Calculated properties

We ran r2SCAN meta-GGA on CaTi2TeO8 (C2/m) and found that its Ti 3d electron count per atom (filled states) is 2.0, its occupied Ti 3d band center relative to the valence band maximum is -3.21 eV, its Te 5s electron count per atom (filled states) is 0.6, its occupied Te 5s band center relative to the valence band maximum is -9.67 eV, its Te 5p electron count per atom (filled states) is 1.2 and its occupied Te 5p band center relative to the valence band maximum is -5.81 eV.